DFT-r2SCAN run on monoclinic Co5Ru3P4 [Pm, monoclinic] finished: unit cell volume = 136.6 Å³, number of formula units Z = 1, volume per atom = 11.38 Å³
DFT-PBEsol run on hexagonal triiron nitride [P6322, hexagonal] finished: unit cell volume = 77.38 Å³, number of atoms in the cell = 8
MACE-MPA-0 (machine-learned potential) run on rhombohedral Nb2IrCo [R-3m, rhombohedral] finished: volume of the unit cell (hexagonal axes, 12 atoms) = 189.6 Å³
MACE-MPA-0 (machine-learned potential) run on tetragonal AISe finished: conventional cell volume = 466.4 Å³, number of atoms in the cell = 16
DFT-PBE run on cubic antiperovskite Ca3NAs finished: unit cell volume (5 atoms) = 108.5 Å³
DFT-PBEsol run on TaZrN2 [Pmc21] finished: unit-cell volume (8 atoms) = 108.6 Å³
DFT-PBEsol run on palmierite-type barium orthovanadate finished: volume of the unit cell (hexagonal axes) = 608.6 Å³, number of formula units Z = 3, volume per atom = 15.61 Å³
DFT-r2SCAN run on tetragonal TmNi4As2 [P42/mnm, tetragonal] finished: volume of the conventional unit cell = 190.5 Å³, number of formula units Z = 2
r2SCAN+U run on tetragonal RaLaV2O6 [P4/nmm, tetragonal] finished: cell volume (20 atoms) = 249.2 Å³
r2SCAN+D3(BJ) run on Sc2Bi2AsCl [P3m1] finished: unit cell volume = 314.1 Å³, number of atoms in the cell = 12
DFT-PBE run on gallium monophosphide finished: volume of the unit cell = 166.7 Å³, number of formula units Z = 4
DFT-PBE run on CdHgTe2 [R3m] finished: conventional cell volume (hexagonal axes) = 435.7 Å³, number of formula units Z = 3, volume per atom = 36.31 Å³